{"formula": "Ir3Zn", "sg": "No. 47", "xc": "BEEF-vdW", "volume of the unit cell (4 atoms) [Å³]": 58.17}
{"formula": "BaZn2(PO4)2", "sg": "No. 14", "xc": "r2SCAN", "volume of the conventional unit cell [Å³]": 767.5, "number of formula units Z": 4}